Q: What does r²SCAN give for Y$_{2}$B$_{2}$Cl (space group P6$_{3}$/mmc, no. 194)?
A: The electrical resistivity of a square nanowire 8 nm wide at room temperature (r2SCAN) is 23.9 micro-ohm cm.

Task: estimate the r²SCAN result for SnLa$_{3}$O (space group Pm$\bar{3}$m, no. 221).
Answer: electrical resistivity of a square nanowire 8 nm wide at room temperature (r2SCAN) 52.1 micro-ohm cm

Q: What does r²SCAN give for Al$_{2}$NiLi (space group Fm$\bar{3}$m, no. 225)?
A: The electrical resistivity of a square nanowire 8 nm wide at room temperature (r2SCAN) is 14.0 micro-ohm cm.

Task: estimate the r²SCAN result for Ir$_{2}$MgSi (space group Fm$\bar{3}$m, no. 225).
Answer: electrical resistivity of a square nanowire 8 nm wide at room temperature (r2SCAN) 47.6 micro-ohm cm

Q: What does r²SCAN give for Y$_{3}$As$_{2}$Te (space group P$\bar{3}$m1, no. 164)?
A: The electrical resistivity of a square nanowire 8 nm wide at room temperature (r2SCAN) is 42.0 micro-ohm cm.

Task: estimate the r²SCAN result for PtLiH (space group P4/mmm, no. 123).
Answer: electrical resistivity of a square nanowire 8 nm wide at room temperature (r2SCAN) 5.3 micro-ohm cm

Task: estimate the r²SCAN result for NaMg3In2 (space group P4/mmm).
Answer: electrical resistivity of a square nanowire 8 nm wide at room temperature (r2SCAN) 14.5 micro-ohm cm

Q: What does r²SCAN give for AuPd$_{2}$Ca (space group P4/mmm, no. 123)?
A: The electrical resistivity of a square nanowire 8 nm wide at room temperature (r2SCAN) is 20.1 micro-ohm cm.

Task: estimate the r²SCAN result for ThPbTe (space group P4/nmm, no. 129).
Answer: electrical resistivity of a square nanowire 8 nm wide at room temperature (r2SCAN) 33.8 micro-ohm cm

Q: What does r²SCAN give for Ga$_{2}$ZrMg (space group P4/mmm, no. 123)?
A: The electrical resistivity of a square nanowire 8 nm wide at room temperature (r2SCAN) is 26.0 micro-ohm cm.

Task: estimate the r²SCAN result for SnRh$_{2}$Li (space group Fm$\bar{3}$m, no. 225).
Answer: electrical resistivity of a square nanowire 8 nm wide at room temperature (r2SCAN) 19.5 micro-ohm cm